GeSbAsSe₅ (Pnn2) | r2SCAN+rVV10 | total spin moment 0.00 μB/formula unit
AgAs₂ (P2₁/c) | DFT-r2SCAN | total spin moment 0.00 μB/formula unit
Ni₂SnGe (Pmmn) | DFT-r2SCAN | total spin moment 0.00 μB/formula unit
HgAs₂O₆ (P3̄1m) | r2SCAN+rVV10 | total spin moment 0.00 μB/formula unit
NbCoNiAl (F4̄3m) | PBEsol+SOC (remark: other calculations of this phase find no net moment) | total spin moment 0.82 μB/formula unit
CoPd₁₅Se₃₂ (P1̄) | DFT-r2SCAN (remark: the magnetic order is undecided) | total spin moment 1.00 μB/formula unit
CaMgGe (Pnma) | DFT-r2SCAN | total spin moment 0.00 μB/formula unit
V4W3Al (Pmmm) | DFT-r2SCAN | total spin moment 0.00 μB/formula unit
Hf₅Fe₄Ni (P4/mmm) | DFT-r2SCAN | total spin moment 0.00 μB/formula unit
ScNi₃B₂ (P6₂22) | DFT-r2SCAN | total spin moment 0.00 μB/formula unit
Mo₆Co₆B (Fd3̄m) | DFT-PBE (remark: another spin order may be lower) | total spin moment 1.34 μB/formula unit
MgGe₂SeCl₄ (P3m1) | DFT-r2SCAN | total spin moment 0.00 μB/formula unit
SrBi₄Te₄ (P3̄m1) | r2SCAN+rVV10 | total spin moment 0.00 μB/formula unit
Bi₄GeSe₄ (P3̄m1) | r2SCAN+D4 | total spin moment 0.00 μB/formula unit
SrMg₃GeN₄ (Cm) | DFT-r2SCAN | total spin moment 0.00 μB/formula unit
Cd₃AsI₃ (R3m) | DFT-r2SCAN | total spin moment 0.00 μB/formula unit